{"compound": "MoCoP4", "space_group": "P21212", "method": "r²SCAN+rVV10", "total magnetic moment per formula unit [μB]": 0.00}
{"compound": "GaGe₂Sb", "space_group": "Pmn2₁, #31", "method": "r2SCAN", "total magnetic moment per formula unit [μB]": 0.00}
{"compound": "HfVP", "space_group": "P-62m", "method": "PBEsol", "total magnetic moment per formula unit [μB]": 0.76}
{"compound": "Sr2Cd15Sn2", "space_group": "R-3m", "method": "r2SCAN", "total magnetic moment per formula unit [μB]": 0.00}
{"compound": "Ag16RhB15O32", "space_group": "P1", "method": "r²SCANh", "remark": "the magnetic order is undecided", "total magnetic moment per formula unit [μB]": 2.00}
{"compound": "Cu₆PtNiCo₂", "space_group": "Pm, #6", "method": "r2SCAN", "remark": "another spin order may be lower", "total magnetic moment per formula unit [μB]": 3.52}
{"compound": "K₉Sr₂Si₃O₁₅N", "space_group": "R3, #146", "method": "r2SCAN", "total magnetic moment per formula unit [μB]": 0.00}
{"compound": "GaTlSe₂", "space_group": "I4/mcm, #140", "method": "r²SCAN+rVV10", "total magnetic moment per formula unit [μB]": 0.00}
{"compound": "ReHg₈Cu₁₅Si₈Te₂₄S₈", "space_group": "P1, #1", "method": "r²SCAN+rVV10", "total magnetic moment per formula unit [μB]": 0.00}
{"compound": "CuCrP₂O₈", "space_group": "P2₁/m, #11", "method": "r²SCAN+U", "total magnetic moment per formula unit [μB]": 0.00}
{"compound": "Heusler Co₂MnSi", "space_group": "Fm-3m, #225", "method": "LAK", "total magnetic moment per formula unit [μB]": 5.00}
{"compound": "La2RuOs3", "space_group": "R-3m", "method": "r²SCAN+rVV10", "remark": "the magnetic order is undecided", "total magnetic moment per formula unit [μB]": 0.75}
{"compound": "NiFe₅Cr₂", "space_group": "I4/mmm, #139", "method": "r²SCAN+rVV10", "remark": "doubtful; another spin order may be lower", "total magnetic moment per formula unit [μB]": 5.72}
{"compound": "Ni₂SiO₄", "space_group": "Fd-3m, #227", "method": "PBEsol+U", "remark": "other calculations of this phase find no net moment", "total magnetic moment per formula unit [μB]": 4.00}
{"compound": "Co₅Fe₄", "space_group": "I4/mmm, #139", "method": "r2SCAN", "total magnetic moment per formula unit [μB]": 20.77}
{"compound": "Cu₂GeSb₂S₆", "space_group": "I-42m, #121", "method": "optB86b-vdW", "total magnetic moment per formula unit [μB]": 0.00}